Calculated properties

MgCd2ZnO4 [P3m1] was studied in DFT-PBEsol, where its wavenumber of the lowest-lying optical phonon at the Brillouin zone centre (negative if imaginary) equals 36.73 cm-1, its isotropic average of the lattice thermal conductivity tensor at 300 K equals 8.378 W/mK, its lattice thermal conductivity perpendicular to the c axis at 300 K equals 10.48 W/mK and its direction-averaged lattice contribution to the thermal conductivity at 300 K with every element isotopically pure equals 8.667 W/mK.
Within r²SCAN and r²SCAN+rVV10, orthorhombic zinc dichloride (remark: signs depend on the cell's orientation) is found to have a linear electro-optic coefficient r33 of -2.39 pm/V, a linear electro-optic coefficient r23 of 1.65 pm/V, a linear electro-optic coefficient r51 of 1.54 pm/V, a linear electro-optic coefficient r13 of 1.30 pm/V and a linear electro-optic coefficient r42 of 0.83 pm/V.
TaS₄ [#15] was studied in r²SCAN+rVV10 (remark: without LO-TO splitting), where its maximum zone-center phonon frequency (no LO-TO splitting) equals 525 cm-1.
The (110) surface of Cr₂CoSe₄ [#12] (Se termination above Cr, from the bulk band edges) was studied in DFT-r2SCAN, where its surface electron affinity (EA) equals 5.08 eV.
Lu₂O₄ [#12] (at 600 K) was studied in DFT-r2SCAN, where its intragranular κ_lat along the a axis (grain size 100 nm) equals 7.1 W/mK, its phonon thermal conductivity in the b direction inside one 100 nm grain equals 6.7 W/mK and its phonon thermal conductivity in the c direction inside one 100 nm grain equals 5.3 W/mK.
Within r²SCAN with HSE06 band edges, Pt on ZnS(110) (remark: this method failed a lab check: a barrier's change between two contacts on one III–V crystal; this method failed a lab check: a barrier's change between two nitrides or other such compounds on Si or Ge) is found to have an electron barrier height of 1.50 eV and a hole barrier height of 1.86 eV. In the lab, Pt on ZnS shows a Schottky barrier for electrons of 1.84 eV (298 K, vacuum-cleaved surface, photoresponse).
Within r²SCAN+U, NiZn₂SeO₆ [#15] is found to have a Se–O nearest-neighbor distance of 1.78 Å, a Zn–O nearest-neighbor distance of 1.91 Å and a Ni–O nearest-neighbor distance of 2.01 Å.
Within HSE06 + SOC, p-type carriers in Y₄Te₃S₄ [#12] is found to have a maximum power factor per unit relaxation time (PF/τ) at 300 K of 13 ×10¹⁰ W/(m K² s), a maximum power factor per unit relaxation time (PF/τ) at 600 K of 21 ×10¹⁰ W/(m K² s) and a maximum power factor per unit relaxation time (PF/τ) at 900 K of 22 ×10¹⁰ W/(m K² s).
TeO₂(101) (P4₁2₁2) deposited on Pd(110) (Fm3̄m) was studied in r²SCAN+rVV10 (remark: this method missed its lab check), where its cross-plane DC dielectric constant of the film equals 22.5.
Within r²SCAN + SOC, FeSrN₃ [#63] is found to have a magnetocrystalline anisotropy K of 0.34 MJ/m³ and a MCA energy of 0.15 meV per magnetic atom.
C16H28Cl2N4PdS2 [P-1] was studied in DFT-HSE06, where its computed minimum direct band gap equals 4.21 eV and its computed Eg^SOC equals 4.18 eV.
SnIn₃Fe₃CoO₁₂ [#36] was studied in r²SCAN+U (remark: the magnetic order is undecided), where its largest atomic magnetic moment equals 3.82 Bohr magnetons, its saturation magnetization equals 0.10 T and its energy gain of the FM state over the most stable alternative spin configuration equals -152 meV per magnetic atom.
AuPd₂Mo [#123] was studied in DFT-r2SCAN, where its computed Eg^SOC equals 0.00 eV.
(NH₄)₂Mg₃(HPO₄)₄·8H₂O [#2] was studied in r²SCAN+rVV10, where its effective electron mass at 6° to the [011̄] direction equals 0.50 m0, its effective electron mass at 27° to the [111] direction equals 0.51 m0 and its effective electron mass at 17° to the [11̄1̄] direction equals 0.52 m0.
BeCuLaSi₂S₇ [#144] was studied in DFT-HSE06, where its computed VBM–CBM gap equals 2.60 eV.
SrLaPt2Ge6 [Amm2] was studied in DFT-r2SCAN, where its θD from the mean sound velocity equals 272.4 K.
Within DFT-r2SCAN, Sc₆AgS₄ [#63] is found to have a Sc–S nearest-neighbor distance of 2.54 Å and an Ag–Sc nearest-neighbor distance of 2.83 Å.
Within r²SCAN+U, FrVS₂O₈ [#147] is found to have a S–O nearest-neighbor distance of 1.45 Å, a V–O nearest-neighbor distance of 2.01 Å and a Fr–O nearest-neighbor distance of 3.17 Å.
Within DFT-HSE06, a 2D slab of TlCaSCl (two layers, turned 180°, Tl over S) is found to have a computed minimum direct band gap of 1.820 eV.
Ga₂ZnSeS₃ [#1] was studied in DFT-r2SCAN, where its electron band mass equals 0.24 m0.
Within DFT-r2SCAN, scheelite-type yttrium vanadate [#88] is found to have a root mean square displacement (RMSD) of oxygen atoms along a single axis at 0 K of 5.7 pm, a root mean square displacement (RMSD) of oxygen atoms along a single axis at 300 K of 8.3 pm, a root mean square displacement (RMSD) of vanadium atoms along a single axis at 0 K of 3.7 pm, a root mean square displacement (RMSD) of vanadium atoms along a single axis at 300 K of 6.3 pm, a root mean square displacement (RMSD) of yttrium atoms along a single axis at 0 K of 3.5 pm and a root mean square displacement (RMSD) of yttrium atoms along a single axis at 300 K of 6.6 pm.
Within DFT-HSE06, Al₂Co₂Si [#164] is found to have a computed VBM–CBM gap of 0.00 eV.
NaRbB₂Cl₈ [#166] was studied in r²SCAN+rVV10 shifted to the HSE06 gap, where its long-wavelength index of refraction equals 1.67, its ion-clamped dielectric constant equals 2.79, its n at 589 nm equals 1.69, its optical birefringence (λ → ∞) equals 0.002, its optical birefringence at 589 nm equals 0.002 and its Abbe value equals 56.
Cd₅Mg₃S₅Te₃ [#156] was studied in PET-OMat-S (machine-learned potential), where its wavenumber of the lowest-lying optical phonon at the Brillouin zone centre (negative if imaginary) equals 13.87 cm-1, its isotropic average of the lattice thermal conductivity tensor at 300 K equals 2.365 W/mK, its lattice thermal conductivity perpendicular to the c axis at 300 K equals 3.023 W/mK, its phonon thermal conductivity along the c-axis at 300 K equals 1.048 W/mK and its direction-averaged lattice contribution to the thermal conductivity at 300 K with every element isotopically pure equals 2.411 W/mK.